{"formula": "ordered SnS1.5Te0.25Se0.25", "sg": "P3m1, #156", "xc": "r²SCAN", "CBM effective mass [m_0]": 0.42}
{"formula": "zinc orthosilicate-V", "xc": "r²SCAN", "average Bader volume of Zn [Å³]": 8.4, "average Bader volume of Si [Å³]": 2.9, "average Bader volume of O [Å³]": 12.4}
{"formula": "CdMg4Se4Te", "sg": "Imm2", "xc": "PBEsol", "frequency of the lowest Γ-point optical mode (negative values denote imaginary frequencies) [1/cm]": 34.00}
{"formula": "RbTiCdAs2", "sg": "P4222", "xc": "r²SCAN", "formation enthalpy [eV atom⁻¹]": -0.69}
{"formula": "MnNb2S4Se2", "sg": "P3m1", "case": "no spin", "xc": "rVV10", "density of states N(E) averaged over approximately EF ± 0.4 eV [states/eV per atom]": 0.786, "E − EFM (FM-initialized reference) [meV per Mn atom]": 179.6}
{"formula": "Sc6Sb2As3Te", "sg": "C2/m", "xc": "r²SCAN", "remark": "metallic, and in good metals electrons carry most of the heat", "Pugh's ductility index (B/G)": 1.55, "longitudinal speed of sound [km/s]": 5.34, "shear sound velocity [km/s]": 3.14, "average sound speed v_avg [km/s]": 3.48, "ΘD [K]": 365, "lower limit of lattice thermal conductivity [W/(m K)]": 0.80}
{"formula": "rock-salt CsBr", "sg": "Fm-3m", "case": "holes", "xc": "HSE06 with spin–orbit coupling", "highest power factor normalised by the relaxation time at room temperature [×10¹⁰ W/(m K² s)]": 33, "highest power factor normalised by the relaxation time at 600 K [×10¹⁰ W/(m K² s)]": 48, "highest power factor normalised by the relaxation time at 900 K [×10¹⁰ W/(m K² s)]": 50}
{"formula": "ZnIn2GeO6", "sg": "R3, #146", "xc": "r²SCAN", "wavenumber of the most intense infrared band [1/cm]": 453, "absolute infrared intensity of the most intense band [km/mol]": 2636, "total infrared intensity [km/mol]": 6994, "largest ωLO among the polar modes [1/cm]": 674}
{"formula": "ZrTaNb2", "sg": "Fm-3m", "xc": "r²SCAN", "Zr-4d N(EF) per eV per Zr atom": 1.42, "Ta-5d N(EF) per eV per Ta atom": 1.15, "Nb-4d N(EF) per eV per Nb atom": 1.61}
{"formula": "Bi2MoO6", "sg": "Pbca, #61", "xc": "r²SCAN", "average Bader charge of Bi [e]": 2.01, "average Bader charge of Mo [e]": 2.89, "average Bader charge of O [e]": -1.15}
{"formula": "Sr3SSe2", "sg": "P-3m1, #164", "case": "uniaxially strained by -0.5% along [1-100]", "xc": "PBEsol", "frequency of the lowest Γ-point optical mode (negative values denote imaginary frequencies) [1/cm]": 80.08}
{"formula": "SiO2(110) (I-42d)/hexagonal ZnS(0001)A [4H polytype]", "xc": "r²SCAN+rVV10 with HSE06 band edges", "hole barrier from the film into the substrate [eV]": -2.04, "electron barrier from the substrate into the film [eV]": 2.35, "measured": "the interface of SiO2 with ZnS: valence band offset = 2.8 eV (ZnS's edge is the higher, (111) face)"}